Calculated properties

formula, symmetry, theory, result
Sc2HfC2, Immm, MACE-MPA-0 (machine-learned potential), volume 15.4 Å³ per atom
W2MoCr, P4/mmm, DFT (r2SCAN), net magnetization 0.02 μB/atom